{"formula": "Pb4HgSTe4", "sg": "I4mm, tetragonal", "xc": "PET-OMat-S (machine-learned potential)", "volume of the conventional unit cell [Å³]": 662.7, "number of atoms in the cell": 20}
{"formula": "rock-salt TiC", "xc": "r2SCAN", "unit cell volume (8 atoms) [Å³]": 81.24}
{"formula": "CaFe2O4-type BaLa2O4", "xc": "r2SCAN", "volume of the unit cell [Å³]": 502.0, "number of formula units Z": 4}
{"formula": "Al4N3P", "sg": "Cm, monoclinic", "xc": "PBEsol", "cell volume [Å³]": 201.7, "number of formula units Z": 2}
{"formula": "YSeI", "sg": "Pmmn, orthorhombic", "xc": "HSE06+D3", "unit cell volume [Å³]": 218.0, "number of formula units Z": 2, "volume per atom [Å³]": 36.33}
{"formula": "defect chalcopyrite HgGa2Te4", "xc": "r2SCAN+rVV10", "volume of the unit cell [Å³]": 445.3, "number of formula units Z": 2, "volume per atom [Å³]": 31.81}
{"formula": "CoTeO4", "sg": "P21/c, monoclinic", "xc": "HSE06", "volume of the unit cell [Å³]": 133.7, "number of formula units Z": 2, "volume per atom [Å³]": 11.14}
{"formula": "Zn4SnSiO8", "sg": "F-43m, cubic", "xc": "SevenNet-0+D3(BJ) (machine-learned potential)", "unit cell volume [Å³]": 608.2, "number of formula units Z": 4}
{"formula": "Sr2MgS2I2", "sg": "I4/mmm, tetragonal", "xc": "r2SCAN", "volume of the unit cell [Å³]": 414.8, "number of atoms in the cell": 14}
{"formula": "B1 LaS", "xc": "PBEsol", "volume of the conventional unit cell [Å³]": 196.0, "number of atoms in the cell": 8}
{"formula": "K3CeAs2S8", "sg": "P21/c, monoclinic", "xc": "PBEsol", "cell volume (56 atoms) [Å³]": 1533}
{"formula": "Sn5S4Se", "sg": "I4/mmm, tetragonal", "xc": "PBEsol", "volume of the unit cell [Å³]": 482.9, "number of formula units Z": 2}